Simulation summary

1. Sc3C4 (#124): DFT (r2SCAN) (remark: the magnetic order is undecided) magnetic moment 0.1 μB/formula unit